Simulation summary

With r2SCAN+U, we obtain for Ca2BiCrO6 (P21/m) a Cr-site Vzz of -1.59 ×10²¹ V/m², a (Vxx − Vyy)/Vzz at the Cr site of 0.10, an absolute value of eQV_zz/h at the chromium nucleus of 5.77 MHz, a maximum chromium nuclear quadrupole resonance (NQR) frequency of 2.89 MHz, a Bi-site Vzz of 18.3 ×10²¹ V/m² and a (Vxx − Vyy)/Vzz at the Bi site of 0.40.
Calculations on hexagonal Zr2IrAl3 (P63/mmc, #194) with r2SCAN yield a Zr-site Vzz of 1.54 ×10²¹ V/m², a (Vxx − Vyy)/Vzz at the Zr site of 0.00, an absolute value of eQV_zz/h at the zirconium nucleus of 6.56 MHz, a maximum zirconium nuclear quadrupole resonance (NQR) frequency of 1.97 MHz, an Al-site Vzz of -1.49 ×10²¹ V/m² and a (Vxx − Vyy)/Vzz at the Al site of 0.20.
With r2SCAN+rVV10, we obtain for trigonal Rb2HfAs2S6 (P-3, #147) a Rb-site Vzz of -1.83 ×10²¹ V/m², a (Vxx − Vyy)/Vzz at the Rb site of 0.00, an absolute value of eQV_zz/h at the rubidium nucleus of 5.91 MHz, a maximum rubidium nuclear quadrupole resonance (NQR) frequency of 2.95 MHz, a Hf-site Vzz of -2.41 ×10²¹ V/m² and a (Vxx − Vyy)/Vzz at the Hf site of 0.00.
Calculations on cubic Rb2LiGdBr6 (Fm-3m, #225) with r2SCAN+rVV10 yield a Rb-site Vzz of 0.00 ×10²¹ V/m², a Li-site Vzz of 0.00 ×10²¹ V/m², a Gd-site Vzz of 0.00 ×10²¹ V/m², a Br-site Vzz of 7.73 ×10²¹ V/m², a (Vxx − Vyy)/Vzz at the Br site of 0.00 and an absolute value of eQV_zz/h at the bromine nucleus of 57.7 MHz.